Mn2Co3Si in P63/mmc, hexagonal by optB86b-vdW → N(E) within ~0.4 eV of EF 1.150 states/eV per atom, spin polarization near the Fermi level -40.17 %, largest local magnetic moment (spin contribution) 3.272 μ_B
Cs8Li4Ga3AlAs8 in C2, monoclinic by HSE06+D3 → theoretical bandgap 1.4 eV
Cu6SnWSe8 in F-43m, cubic, Gd substitutional on Cu (GdCu) by HSE06 (remark: further charges may be stable; 4f levels left out) → transition level ε(+2/+1) measured from the VBM 0.40 eV, transition level ε(+2/+1) measured down from the CBM 0.65 eV
MnPtZn in Imm2, orthorhombic by r2SCAN → magnitude of the spin contribution to the manganese magnetic moment in the presence of SOC 3.97 μ_B